As1 P2 Y4 [I4/mmm] was studied in r²SCAN, where its unit-cell volume equals 361.3 Å³ and its number of atoms in the cell equals 14.
Within HSE, tricopper silicide (Cu₃Si) [Pm3̄m] is found to have a cell volume V (4 atoms) of 47.99 Å³.
Within r²SCAN, Bi1 Ca1 Cu1 [P6₃mc] is found to have a unit cell volume of 148.6 Å³ and a number of formula units Z of 2.
Co1 Sb1 Te2 [Immm] was studied in r2SCAN+rVV10, where its conventional cell volume (32 atoms) equals 801.0 Å³.
Within optB88-vdW, stannite Cu₂HgSnSe₄ [I4̄2m] is found to have a cell volume V of 418.7 Å³ and a number of atoms in the cell of 16.
Within r²SCAN, Al4NAs2P [P3m1] is found to have a volume of the conventional unit cell (Z = 1) of 151.2 Å³.
S1 Se1 Zr1 [P3m1] was studied in PBE+D3(BJ), where its unit cell volume (Z = 1) equals 69.27 Å³ and its volume per atom equals 23.09 Å³.
Within DFT-LDA, Mo1 Se8 Ti1 Zr2 [P2/m] is found to have a volume of the conventional unit cell (Z = 1) of 256.2 Å³.
Cu1 Ir1 Rh1 Sn1 [F4̄3m] was studied in GGA-PBEsol, where its cell volume V equals 232.6 Å³, its number of atoms in the cell equals 16 and its volume per atom equals 14.54 Å³.
Ga1 In2 N3 [P3̄m1] was studied in GGA-PBEsol, where its cell volume (Z = 1) equals 69.08 Å³.
clinoenstatite (MgSiO3) [P21/c] was studied in r²SCAN, where its unit cell volume (40 atoms) equals 415.2 Å³.
Within PET-MAD-S 1.6 (machine-learned potential), Ba6 Ca1 Mg4 Sr5 [C2/m] is found to have a volume of the conventional unit cell of 1583 Å³, a number of formula units Z of 2 and a volume per atom of 49.47 Å³.
strontium thioindate (SrIn₂S₄) [Cccm] was studied in r2SCAN+rVV10, where its volume of the conventional unit cell equals 718.2 Å³, its number of atoms in the cell equals 28 and its volume per atom equals 25.65 Å³.
Within PET-OMAD-S (machine-learned potential), dipotassium monosulfide (K₂S) [Fm3̄m] is found to have a unit-cell volume (Z = 4) of 394.6 Å³.
Within SevenNet-0 (machine-learned potential), Ba1 Cu4 O4 Sr1 [I4̄m2] is found to have a unit cell volume (20 atoms) of 321.5 Å³.
Within r²SCAN, Ge2 Mn2 Pr1 [I4/mmm] is found to have a unit cell volume of 192.7 Å³ and a number of atoms in the cell of 10.
Sr2MoWO8 [I-4m2] was studied in HSE, where its conventional cell volume equals 408.5 Å³ and its number of atoms in the cell equals 24.
Al1 In1 Zn1 Zr1 [Pmmm] was studied in HSE, where its volume of the unit cell equals 73.78 Å³ and its number of formula units Z equals 1.
C1 N1 Nb1 W1 [Amm2] was studied in HSE, where its volume of the conventional unit cell (Z = 4) equals 168.0 Å³.
Mo8 Ta1 [I4/mmm] was studied in r²SCAN, where its volume of the conventional unit cell (Z = 2) equals 285.7 Å³.
rhombohedral potassium metaniobate [R3m] was studied in GGA-PBEsol, where its cell volume V (hexagonal axes) equals 192.7 Å³, its number of atoms in the cell equals 15 and its volume per atom equals 12.84 Å³.
Mn1 Ni1 Rb2 Se4 [Fddd] was studied in r2SCAN+rVV10, where its unit cell volume equals 1813 Å³ and its number of formula units Z equals 8.
Within r²SCAN, MnFe3Ni [R3m] (remark: doubtful) is found to have a unit cell volume (hexagonal axes, 15 atoms) of 183.0 Å³ and a volume per atom of 12.20 Å³.
Cd1 Pb1 Se2 [P3m1] was studied in GGA-PBEsol, where its unit-cell volume (Z = 1) equals 131.3 Å³.